Calculated properties

rock-salt SrTe in Fm-3m, Fe on Sr's site, in the growth that favours it most
functional: r2SCAN+rVV10 with HSE06 band edges
formation energy at the VBM for charge state +2: 1.64 eV
formation energy at the VBM for charge state +1: 1.20 eV
formation energy at the VBM for charge state 0: 1.70 eV
formation energy at the VBM for charge state -1: 3.38 eV
formation energy at the VBM for charge state -2: 6.58 eV

orthorhombic BiSbSe₃ in #31, atomically thin sheet, 1 ML
functional: DFT-LDA
cleaving energy: 0.37 J/m2

tetragonal zinc nickel phosphide ZnNiP in #129
functional: DFT (PBEsol)
volume per atom: 12.8 Å^3/atom

Cu2BeSnSe4 in I-4, Cu vacancy, site 2a at 0 0 0, in the growth that favours it most
functional: r2SCAN with HSE06 band edges
formation energy at the VBM for charge state 0: 0.75 eV
formation energy at the VBM for charge state -1: 0.81 eV

tetragonal ZnSr₂Te₂F₂ in #115, n-type carriers
functional: r2SCAN+SOC
Seebeck coefficient at 900 K and a carrier concentration of 1e+18 cm⁻³: -558 uV/K
Seebeck coefficient at 900 K and a carrier concentration of 1e+19 cm⁻³: -366 uV/K
Seebeck coefficient at 900 K and a carrier concentration of 1e+20 cm⁻³: -218 uV/K
Seebeck coefficient at 900 K and a carrier concentration of 1e+21 cm⁻³: -146 uV/K

monoclinic MgGeP₂O₈ in #12
functional: hybrid DFT (HSE06)
ε∞: 2.84
real part of the refractive index: 1.69
birefringence: 0.037
sub-bandgap reflectance: 0.065
αel: 11.4 Å³ per formula unit

triclinic Ba₂OHI in #1
functional: DFT (r2SCAN)
density: 4.715 g/cm^3
mean nearest-neighbour distance: 2.755 Å

tetragonal zinc tin selenide Zn₂SnSe₄ in #82, Se-on-Zn antisite (Se(Zn)), 2c position, (x, y, z) = (0, 0.5, 0.25)
functional: r2SCAN+rVV10 with HSE06 band edges
no. of unpaired e⁻ (charge +2): 0.00
no. of unpaired e⁻ (charge +1): 1
no. of unpaired e⁻ (charge 0): 0.00
no. of unpaired e⁻ (charge -1): 1
no. of unpaired e⁻ (charge -2): 0.00

monoclinic lanthanum nickel gallium silicide La₂Ni₆GaSi in #12
functional: DFT (r2SCAN)
CIE L*: 81
CIELAB red-green coordinate a*: 0.00
CIELAB b* (+ yellow, − blue): 8
C*: 8

GeI2 in R-3m, interstitial H
functional: the study of a defect in HSE06 (with r2SCAN+rVV10's lattice and size correction)
HSE06 donor charge transition level below the conduction band minimum: 1.39 eV
defect acceptor charge transition level (CTL) relative to EV from the HSE06 hybrid functional: 1.19 eV
deepest defect level from the nearest band edge (HSE06): 1.19 eV
HSE06 defect formation energy of interstitial hydrogen in the +1 charge state (Fermi level at the VBM, H₂ gas reservoir): 0.80 eV

single-layer arsenene contacted by tantalum carbide (100)
functional: r2SCAN+rVV10
work per unit area to rigidly separate the interface: 0.968 J/m2
interlayer distance: 2.76 Å
WF of the contact: 3.67 eV

NiAs-type AlAs in P63/mmc
functional: rSCAN
remark: doubtful
DOS within ~0.4 eV of EF: 0.221 states/eV per atom

trigonal CsVS₂O₈ in #147
functional: r2SCAN+U
Curie point Tc: 2.1 K
molecular-field ordering temperature: 4.4 K
Weiss temperature: 4.4 K
magnon bandwidth: 1.7 meV

TiPt2Ga in Pmmn, neutral Ti-on-Pt antisite, 32-atom cell
functional: hybrid DFT (HSE06)
DOS within ~0.4 eV of EF: 0.389 states/eV per atom

monoclinic ordered Cd₀.₆Hg₀.₄Te in #8, neutral Te-on-Hg antisite (Te(Hg)) (site 2 of 2), 30-atom simulation cell, with respect to the elemental phases
functional: BLYP+D3(BJ)
remark: doubtful: it includes the strain energy of another functional's geometry
E_form: 1.66 eV

Ta6FeAs2 in P-62m
functional: DFT (r2SCAN)
elastic stiffness C11: 349 GPa
elastic stiffness C12: 163 GPa
elastic stiffness C13: 156 GPa
elastic stiffness C33: 308 GPa
elastic stiffness C44: 91.9 GPa